Calculations on cubic SnFe₄V [F4̄3m] with r²SCAN yield an ε″ (interband, 0.5 eV) of 36, an ε″ (interband, 0.75 eV) of 44, an ε″ (interband, 1 eV) of 53, an ε″ (interband, 1.25 eV) of 52, an ε″ (interband, 1.5 eV) of 39 and an ε″ (interband, 2 eV) of 25. With r²SCAN, we obtain for tetragonal Zn₉Rh₂Sr [I4₁/amd] an ε″ (interband, 3 eV) of 12 and an ε″ (interband, 5 eV) of 5.0. With r²SCAN, we obtain for orthorhombic AgBaGe₂ [Cmcm] an ε″ (interband, 0.5 eV) of 50, an ε″ (interband, 0.75 eV) of 31, an ε″ (interband, 1 eV) of 18, an ε″ (interband, 1.25 eV) of 12, an ε″ (interband, 1.5 eV) of 11 and an ε″ (interband, 2 eV) of 9.2. With r²SCAN, we obtain for orthorhombic SnPdNb₂ [Immm] an ε″ (interband, 0.5 eV) of 49, an ε″ (interband, 0.75 eV) of 35, an ε″ (interband, 1 eV) of 28, an ε″ (interband, 1.25 eV) of 25, an ε″ (interband, 1.5 eV) of 24 and an ε″ (interband, 2 eV) of 21. Calculations on monoclinic Rh₃Ca [C2/m] with r²SCAN yield an ε″ (interband, 3 eV) of 12 and an ε″ (interband, 5 eV) of 5.7. With r²SCAN, we obtain for monoclinic Al₄Pd₂Zr₃ [C2/m] an ε″ (interband, 3 eV) of 11 and an ε″ (interband, 5 eV) of 12. With r²SCAN, we obtain for SrAu4Bi [F-43m] an ε″ (interband, 0.5 eV) of 32, an ε″ (interband, 0.75 eV) of 14, an ε″ (interband, 1 eV) of 14, an ε″ (interband, 1.25 eV) of 18, an ε″ (interband, 1.5 eV) of 32 and an ε″ (interband, 2 eV) of 20. Calculations on monoclinic AuSe₂ [P2₁/m] with r²SCAN yield an ε″ (interband, 3 eV) of 12 and an ε″ (interband, 5 eV) of 7.7. Calculations on orthorhombic ZnPtYCa [Amm2] with r²SCAN yield an ε″ (interband, 3 eV) of 7.1 and an ε″ (interband, 5 eV) of 4.6. With r²SCAN, we obtain for CaZrPt [P4/nmm] an ε″ (interband, 3 eV) of 6.9 and an ε″ (interband, 5 eV) of 9.9. With r²SCAN, we obtain for trigonal NbTa₂ [P3̄m1] an ε″ (interband, 0.5 eV) of 144, an ε″ (interband, 0.75 eV) of 37, an ε″ (interband, 1 eV) of 17, an ε″ (interband, 1.25 eV) of 13, an ε″ (interband, 1.5 eV) of 11 and an ε″ (interband, 2 eV) of 9.3. Calculations on orthorhombic Zn₂PtLa [Cmcm] with r²SCAN yield an ε″ (interband, 0.5 eV) of 66, an ε″ (interband, 0.75 eV) of 36, an ε″ (interband, 1 eV) of 29, an ε″ (interband, 1.25 eV) of 22, an ε″ (interband, 1.5 eV) of 19 and an ε″ (interband, 2 eV) of 22. Calculations on orthorhombic Rh₅Zr₂Hf [Pbam] with r²SCAN yield an ε″ (interband, 0.5 eV) of 44, an ε″ (interband, 0.75 eV) of 46, an ε″ (interband, 1 eV) of 41, an ε″ (interband, 1.25 eV) of 36, an ε″ (interband, 1.5 eV) of 30 and an ε″ (interband, 2 eV) of 25. Calculations on orthorhombic CuNi₁₂B₅ [Immm] with r²SCAN yield an ε″ (interband, 0.5 eV) of 117, an ε″ (interband, 0.75 eV) of 87, an ε″ (interband, 1 eV) of 52, an ε″ (interband, 1.25 eV) of 42, an ε″ (interband, 1.5 eV) of 32 and an ε″ (interband, 2 eV) of 21. With r²SCAN, we obtain for tetragonal Ga₂AuCa₅ [I4/mcm] an ε″ (interband, 3 eV) of 2.9 and an ε″ (interband, 5 eV) of 5.8. With r²SCAN, we obtain for LaIrSi2 [R-3m] an ε″ (interband, 0.5 eV) of 63, an ε″ (interband, 0.75 eV) of 45, an ε″ (interband, 1 eV) of 29, an ε″ (interband, 1.25 eV) of 19, an ε″ (interband, 1.5 eV) of 14 and an ε″ (interband, 2 eV) of 12. Calculations on ScPd5 [P-62m] with r²SCAN yield an ε″ (interband, 3 eV) of 13 and an ε″ (interband, 5 eV) of 7.4. Calculations on La2Pt3CuAs4 [P-4m2] with r²SCAN yield an ε″ (interband, 0.5 eV) of 49, an ε″ (interband, 0.75 eV) of 42, an ε″ (interband, 1 eV) of 31, an ε″ (interband, 1.25 eV) of 19, an ε″ (interband, 1.5 eV) of 16 and an ε″ (interband, 2 eV) of 13. Calculations on MnIr3Al2 [P4/mmm] with r²SCAN yield an ε″ (interband, 0.5 eV) of 20, an ε″ (interband, 0.75 eV) of 19, an ε″ (interband, 1 eV) of 18, an ε″ (interband, 1.25 eV) of 22, an ε″ (interband, 1.5 eV) of 29 and an ε″ (interband, 2 eV) of 17. Calculations on tetragonal ScBaSb [I4/mmm] with r²SCAN+rVV10 yield an ε″ (interband, 3 eV) of 8.9 and an ε″ (interband, 5 eV) of 7.0. With r²SCAN, we obtain for Sr3Au2Sn3 [Cmcm] an ε″ (interband, 0.5 eV) of 25, an ε″ (interband, 0.75 eV) of 23, an ε″ (interband, 1 eV) of 13, an ε″ (interband, 1.25 eV) of 13, an ε″ (interband, 1.5 eV) of 15 and an ε″ (interband, 2 eV) of 18. Calculations on tetragonal CrMo₂W [P4/mmm] with r²SCAN yield an ε″ (interband, 3 eV) of 24 and an ε″ (interband, 5 eV) of 19. With r²SCAN, we obtain for monoclinic GaCuSr₂ [P2₁/m] an ε″ (interband, 3 eV) of 8.5 and an ε″ (interband, 5 eV) of 3.8. With r²SCAN, we obtain for hexagonal GaSc₃O [P6₃/mmc] an ε″ (interband, 3 eV) of 11 and an ε″ (interband, 5 eV) of 8.9. With r²SCAN, we obtain for Fe2Co3Zn [Cmmm] an ε″ (interband, 3 eV) of 18 and an ε″ (interband, 5 eV) of 4.8. Calculations on hexagonal Ga₂Rh₃La [P6/mmm] with r²SCAN yield an ε″ (interband, 0.5 eV) of 28, an ε″ (interband, 0.75 eV) of 39, an ε″ (interband, 1 eV) of 44, an ε″ (interband, 1.25 eV) of 30, an ε″ (interband, 1.5 eV) of 18 and an ε″ (interband, 2 eV) of 17. Calculations on PdTe4 [Pmna] with r²SCAN+rVV10 yield an ε″ (interband, 0.5 eV) of 69, an ε″ (interband, 0.75 eV) of 47, an ε″ (interband, 1 eV) of 33, an ε″ (interband, 1.25 eV) of 39, an ε″ (interband, 1.5 eV) of 44 and an ε″ (interband, 2 eV) of 28. With r²SCAN+U, we obtain for tetragonal NiCaO₃ [I4/mcm] an ε″ (interband, 0.5 eV) of 37, an ε″ (interband, 0.75 eV) of 24, an ε″ (interband, 1 eV) of 13, an ε″ (interband, 1.25 eV) of 8.9, an ε″ (interband, 1.5 eV) of 6.6 and an ε″ (interband, 2 eV) of 5.4. Calculations on rhombohedral Pt₂RhMg₄ [R3̄m] with r²SCAN yield an ε″ (interband, 0.5 eV) of 97, an ε″ (interband, 0.75 eV) of 68, an ε″ (interband, 1 eV) of 40, an ε″ (interband, 1.25 eV) of 26, an ε″ (interband, 1.5 eV) of 22 and an ε″ (interband, 2 eV) of 17. With r²SCAN, we obtain for tetragonal Rh₄FeHfMg₂ [P4/mmm] an ε″ (interband, 0.5 eV) of 29, an ε″ (interband, 0.75 eV) of 38, an ε″ (interband, 1 eV) of 42, an ε″ (interband, 1.25 eV) of 35, an ε″ (interband, 1.5 eV) of 28 and an ε″ (interband, 2 eV) of 21. With r²SCAN, we obtain for orthorhombic AlAu₂Mg₈ [Imm2] an ε″ (interband, 0.5 eV) of 94, an ε″ (interband, 0.75 eV) of 39, an ε″ (interband, 1 eV) of 21, an ε″ (interband, 1.25 eV) of 21, an ε″ (interband, 1.5 eV) of 35 and an ε″ (interband, 2 eV) of 31. With r²SCAN, we obtain for monoclinic Al₂In₄Ba₃ [C2/m] an ε″ (interband, 0.5 eV) of 26, an ε″ (interband, 0.75 eV) of 18, an ε″ (interband, 1 eV) of 17, an ε″ (interband, 1.25 eV) of 23, an ε″ (interband, 1.5 eV) of 16 and an ε″ (interband, 2 eV) of 5.7.